First-principles data

According to HSE06 + spin-orbit coupling, p-type transport in monoclinic Ag<sub>2</sub>CdSnTe<sub>3</sub>S in Cm has a max. power factor/τ (Seebeck magnitude ≥ 100 μV/K, T = 300 K) of 4.7 ×10¹⁰ W/(m K² s).
At the HSE06 + spin-orbit coupling level, p-type transport in rhombohedral CaGa<sub>2</sub>SnO<sub>6</sub> in R-3 shows a highest power factor normalised by the relaxation time at 300 K of 57 ×10¹⁰ W/(m K² s), a highest power factor normalised by the relaxation time at 600 K of 60 ×10¹⁰ W/(m K² s) and a highest power factor normalised by the relaxation time at 900 K of 56 ×10¹⁰ W/(m K² s).
At the r2SCAN + spin-orbit coupling level, conduction electrons in cubic Ba<sub>2</sub>GaTaO<sub>6</sub> in Fm-3m shows a highest power factor normalised by the relaxation time at 300 K of 20 ×10¹⁰ W/(m K² s), a highest power factor normalised by the relaxation time at 600 K of 42 ×10¹⁰ W/(m K² s) and a highest power factor normalised by the relaxation time at 900 K of 50 ×10¹⁰ W/(m K² s).
According to HSE06 + spin-orbit coupling, p-type transport in orthorhombic SrMgO<sub>2</sub> in Pnma has a highest power factor normalised by the relaxation time at 300 K of 20 ×10¹⁰ W/(m K² s), a highest power factor normalised by the relaxation time at 600 K of 35 ×10¹⁰ W/(m K² s) and a highest power factor normalised by the relaxation time at 900 K of 42 ×10¹⁰ W/(m K² s).
At the r2SCAN + spin-orbit coupling level, p-type transport in monoclinic NbS<sub>4</sub> in C2/c (remark: The undoped crystal's own electrons and holes change the coefficient by 10 μV/K or more up to 10¹⁸ per cm³ at 900 K, and the second set's often at heavier doping and lower temperature too. Those values hang on the gap, and on giving electrons and holes the same relaxation time. r2SCAN usually makes a gap too narrow) shows a highest power factor normalised by the relaxation time at 300 K of 19 ×10¹⁰ W/(m K² s), a highest power factor normalised by the relaxation time at 600 K of 35 ×10¹⁰ W/(m K² s) and a highest power factor normalised by the relaxation time at 900 K of 43 ×10¹⁰ W/(m K² s).
According to HSE06 + spin-orbit coupling, conduction electrons in monoclinic Ba<sub>3</sub>Si<sub>2</sub>As<sub>4</sub> in C2/c has a highest power factor normalised by the relaxation time at 300 K of 8.7 ×10¹⁰ W/(m K² s), a highest power factor normalised by the relaxation time at 600 K of 24 ×10¹⁰ W/(m K² s) and a highest power factor normalised by the relaxation time at 900 K of 37 ×10¹⁰ W/(m K² s).
According to HSE06 + spin-orbit coupling, p-type transport in rhombohedral CdZn<sub>4</sub>Se<sub>5</sub> in R3m has a highest power factor normalised by the relaxation time at 300 K of 2.6 ×10¹⁰ W/(m K² s) and a highest power factor normalised by the relaxation time at 600 K of 7.5 ×10¹⁰ W/(m K² s).
At the r2SCAN + spin-orbit coupling level, electrons in Na2TeO3 in P21/c shows a highest power factor normalised by the relaxation time at 300 K of 8.8 ×10¹⁰ W/(m K² s), a highest power factor normalised by the relaxation time at 600 K of 21 ×10¹⁰ W/(m K² s) and a highest power factor normalised by the relaxation time at 900 K of 33 ×10¹⁰ W/(m K² s).
According to r2SCAN + spin-orbit coupling, p-type transport in orthorhombic Hg<sub>4</sub>Te<sub>3</sub>Se in Pmn2<sub>1</sub> (remark: The undoped crystal's own electrons and holes change the coefficient by 10 μV/K or more up to 10¹⁹ per cm³ at 300 K, up to 10²⁰ at 600 K and up to 10²⁰ at 900 K, and the second set's often at heavier doping and lower temperature too. Those values, of which some even have their sign reversed, hang on the gap, and on giving electrons and holes the same relaxation time. r2SCAN usually makes a gap too narrow. HSE06 gives these bands no gap) has a highest power factor normalised by the relaxation time at 300 K of 3.7 ×10¹⁰ W/(m K² s), a highest power factor normalised by the relaxation time at 600 K of 10 ×10¹⁰ W/(m K² s) and a highest power factor normalised by the relaxation time at 900 K of 18 ×10¹⁰ W/(m K² s).
According to HSE06 + spin-orbit coupling, electrons in BaY2PdO5 in P4/mbm has a highest power factor normalised by the relaxation time at 300 K of 18 ×10¹⁰ W/(m K² s), a highest power factor normalised by the relaxation time at 600 K of 24 ×10¹⁰ W/(m K² s) and a highest power factor normalised by the relaxation time at 900 K of 24 ×10¹⁰ W/(m K² s).
According to HSE06 + spin-orbit coupling, p-type transport in rhombohedral Y<sub>3</sub>Ag<sub>3</sub>TiS<sub>8</sub> in R-3m has a highest power factor normalised by the relaxation time at 300 K of 23 ×10¹⁰ W/(m K² s), a highest power factor normalised by the relaxation time at 600 K of 47 ×10¹⁰ W/(m K² s) and a highest power factor normalised by the relaxation time at 900 K of 77 ×10¹⁰ W/(m K² s).
According to HSE06 + spin-orbit coupling, p-type transport in tetragonal CdZn<sub>3</sub>Se<sub>4</sub> in P-4m2 has a highest power factor normalised by the relaxation time at 300 K of 7.0 ×10¹⁰ W/(m K² s), a highest power factor normalised by the relaxation time at 600 K of 19 ×10¹⁰ W/(m K² s) and a highest power factor normalised by the relaxation time at 900 K of 31 ×10¹⁰ W/(m K² s).